Calculated properties

With r2SCAN+rVV10, we obtain for the potassium palladium neptunium selenide K2Pd2NpSe4 in C2/m, monoclinic a ⟨V_Bader⟩(K) of 21.0 Å³, a ⟨V_Bader⟩(Pd) of 19.4 Å³, a ⟨V_Bader⟩(Np) of 19.9 Å³ and a ⟨V_Bader⟩(Se) of 31.6 Å³.
With DFT-r2SCAN, we obtain for the Mn-Ni-Cu compound MnNi3Cu4 in C2/m, monoclinic a ⟨V_Bader⟩(Mn) of 10.5 Å³, a ⟨V_Bader⟩(Ni) of 11.7 Å³ and a ⟨V_Bader⟩(Cu) of 11.2 Å³.